zirconium nickel silicide (ZrNiSi) [Pnma], holes in the valence band / HSE06 + spin-orbit coupling / highest power factor over relaxation time (300 K): 4.9 ×10¹⁰ W/(m K² s) / highest power factor over relaxation time (600 K): 8.9 ×10¹⁰ W/(m K² s) / highest power factor over relaxation time (900 K): 5.6 ×10¹⁰ W/(m K² s)
CoGeIrO6 [P-31c] / r2SCAN+U / electrons per atom (filled shells, Ir 5d): 6.1 / band centre from the valence band top (filled shells, Ir 5d): -4.88 eV / electrons per atom (filled shells, O 2p): 4.9 / band centre from the valence band top (filled shells, O 2p): -3.79 eV
RuAsSe [Pc], carriers: holes, per-atom: 0.1 / DFT (r2SCAN) / superconducting temperature with 0.1 holes per atom in r2SCAN: 12.2 K / superconducting temperature by anisotropic theory with 0.1 holes per atom in r2SCAN: 12.5 K / electron-phonon coupling λ with 0.1 holes per atom in r2SCAN: 0.95 / logarithmic mean energy of the phonons that couple with 0.1 holes per atom in r2SCAN: 16.2 meV
C14 Laves phase PrMn2 / DFT (r2SCAN) / net moment without 4f moments: 0.09 μB per formula unit / magnetisation without 4f moments: 0.016 T / spin polarisation at Fermi level percent without 4f moments: -41
rubidium iron sulfide (RbFe2S3) [Cmcm] / DFT (r2SCAN) / hole mass (along c): 2.9 m_e / hole mass (along a): 15 m_e / hole mass (along b): 16 m_e
SrMg2PtSi [I4mm] / DFT (r2SCAN) / nearest neighbours (Pt–Si): 2.37 Å / nearest neighbours (Mg–Pt): 2.72 Å / nearest neighbours (Sr–Si): 3.34 Å
AgCuCdSiS4 [Pc] / HSE06+D3 / net moment: 0.00 μB/atom
potassium thallium silver iodide (KTlAgI3) [P2_1/m] / r2SCAN+rVV10 / nearest neighbours (Ag–I): 2.86 Å / nearest neighbours (Tl–I): 3.41 Å / nearest neighbours (K–I): 3.42 Å
gold aluminum sulfide (AuAlS2) [P2/c] / DFT (r2SCAN) / energy above hull: 53 meV/atom / cohesive energy: 4.04 eV/atom / density: 6.36 g/cm³ / formation energy with spin-orbit coupling: -0.794 eV/atom
LiAg2PuO4 [P2/m] / r2SCAN shifted to the HSE06 gap / calculated onset above band gap: 0.54 eV / onset of direct absorption at 10 per μm: 3.41 eV / direct absorption at 589 nm: 0.00 per μm / efficiency of an ideal solar cell 0.5 μm thick by direct absorption: 4.7 %
zinc phosphide (Zn7P10) [Fdd2] / DFT (r2SCAN) / mean Bader charge (Zn): 0.66 e / mean Bader charge (P): -0.47 e
C13H12O3 [P21] / hybrid DFT (HSE06) / calculated least direct gap: 3.83 eV / calculated band gap with spin-orbit coupling: 3.76 eV